Simulation summary

* CsRb2CdH5 [I4/mcm]: r2SCAN energy above hull 0.0 meV/atom, cohesive energy 1.92 eV/atom, density 3.48 g/cm³
* Y3Co2Si3 [C2/m, #12]: MACE-MPA-0 (machine-learned potential) (remark: without LO-TO splitting) highest zone-center phonon frequency 399 cm⁻¹